First-principles data

potassium rhodium phosphide (KRh2P2) (space group I4/mmm) | DFT (r2SCAN) | unit-cell volume 200.1 Å³ | number of formula units Z 2
potassium silver bismuth phosphide (K3Ag3BiP) (space group R3m) | DFT (r2SCAN) | cell volume V (hexagonal axes, Z = 3) 705.0 Å³
intermetallic YNi2Ga5 (space group Immm) | DFT (PBEsol) | volume of the unit cell 251.8 Å³ | number of formula units Z 2
intermetallic Ti8ZnCd (space group Cmmm) | hybrid DFT (HSE06) | unit cell volume 344.7 Å³ | number of atoms in the cell 20